Calculated properties

| formula | symmetry | case | method | result |
|---|---|---|---|---|
| AlGaN₂ | P3m1 | antisite nitrogen on the aluminum sublattice (N(Al)) | r²SCAN with HSE06 band edges | trap level Et − Ev (+2/+1) 0.84 eV; trap depth Ec − Et (+2/+1) 3.37 eV; trap level Et − Ev (+1/0) 1.93 eV; trap depth Ec − Et (+1/0) 2.28 eV; trap level Et − Ev (0/-1) 2.46 eV; trap depth Ec − Et (0/-1) 1.75 eV |
| nickel(II) chromate (NiCrO₄) | Cmcm | - | r²SCAN+U | nearest-neighbour Cr–O distance 1.61 angstrom; nearest-neighbour Ni–O distance 2.02 angstrom |
| Ir(Na) alloy at 700 K | - | - | r²SCAN | ΔG_seg (bulk → GB) -0.777 eV; lowest site segregation energy ΔE_seg -1.098 eV; volume change per solute atom 1.070 Å^3 |
| SnCuZr | P6₃mc | (0001) plane strained biaxially by +1.5%, remaining dimensions unchanged | r²SCAN | lowest Γ-point phonon frequency excluding acoustic modes (imaginary reported as negative) 93.38 cm^-1 |